Calculated properties

r2SCAN gives Ir4MnLa2Si3 [P-4m2] a V_zz(La) of -5.01 ×10²¹ V/m², a η_Q(La) of 0.76, an absolute value of eQV_zz/h at the lanthanum nucleus of 24.9 MHz, a highest pure quadrupole resonance frequency of lanthanum of 5.01 MHz, a V_zz(Mn) of 2.64 ×10²¹ V/m² and a η_Q(Mn) of 0.00. r2SCAN gives Ca2CuP2O8 [C2/m] an E_form of -2.65 eV atom⁻¹. r2SCAN gives AlPt4Sc2Si(010) [Amm2] (d_slab = 8.8 Å) a DOS within ~0.2 eV of E_F of 0.398 states/eV per atom. r2SCAN with HSE06 band edges predicts that Si-site Al in Mg2SiO4 [P-3m1] (remark: further charges may be stable) has an emission bandwidth at 300 K for electron capture by a center of charge 0 of 0.78 eV.